DFT results

Hf₂NiAsP in P6₃/mmc, No. 194 was studied in MACE-MPA-0 (machine-learned potential), where its elastic constant C44 equals 104.1 GPa, its Poisson's ratio (Hill average) equals 0.306, its longitudinal speed of sound in a polycrystal equals 4.865 km/s, its transverse speed of sound in a polycrystal equals 2.571 km/s and its elastic Debye temperature equals 335.9 K.
Within PET-OMat-S (machine-learned potential), SrMgCuSi₂ in I4̄m2, No. 119 is found to have an elastic constant C44 of 53.00 GPa, a Poisson's ratio (Hill average) of 0.210, a longitudinal speed of sound in a polycrystal of 5.676 km/s, a transverse speed of sound in a polycrystal of 3.439 km/s and an elastic Debye temperature of 418.2 K.
Within SevenNet-l3i5 (machine-learned potential), CoNi2Ge in P4/mmm is found to have an elastic constant C44 of 99.35 GPa, a Poisson's ratio (Hill average) of 0.331, a longitudinal speed of sound in a polycrystal of 5.644 km/s, a transverse speed of sound in a polycrystal of 2.838 km/s and an elastic Debye temperature of 422.2 K.
Within SevenNet-l3i5 (machine-learned potential), BaLaNi₂Bi₂ in P3̄m1, No. 164 is found to have an elastic constant C44 of 19.86 GPa, a Poisson's ratio (Hill average) of 0.361, a longitudinal speed of sound in a polycrystal of 3.017 km/s, a transverse speed of sound in a polycrystal of 1.405 km/s and an elastic Debye temperature of 156.9 K.
ordered Rb₀.₅K₀.₅AuSe in P3̄m1, No. 164 was studied in PET-OMat-S+D3(BJ) (machine-learned potential), where its elastic constant C44 equals 14.60 GPa, its Poisson's ratio (Hill average) equals 0.280, its longitudinal speed of sound in a polycrystal equals 3.113 km/s, its transverse speed of sound in a polycrystal equals 1.721 km/s and its elastic Debye temperature equals 188.2 K.
Within SevenNet-l3i5+D3(BJ) (machine-learned potential), ordered CdS₀.₂Se₀.₈ in R3m, No. 160 is found to have an elastic constant C44 of 10.95 GPa, a Poisson's ratio (Hill average) of 0.385, a longitudinal speed of sound in a polycrystal of 3.542 km/s, a transverse speed of sound in a polycrystal of 1.532 km/s and an elastic Debye temperature of 169.7 K.
Cs₂MoF₅ in P4/mmm, No. 123 was studied in PET-OMat-S (machine-learned potential) (remark: not the ground state), where its elastic constant C44 equals 6.56 GPa, its Poisson's ratio (Hill average) equals 0.283, its longitudinal speed of sound in a polycrystal equals 2.913 km/s, its transverse speed of sound in a polycrystal equals 1.603 km/s and its elastic Debye temperature equals 182.9 K.
Ta2IrGe2 in P4/mbm was studied in MACE-MPA-0 (machine-learned potential), where its elastic constant C44 equals 104.3 GPa, its Poisson's ratio (Hill average) equals 0.297, its longitudinal speed of sound in a polycrystal equals 4.616 km/s, its transverse speed of sound in a polycrystal equals 2.479 km/s and its elastic Debye temperature equals 325.6 K.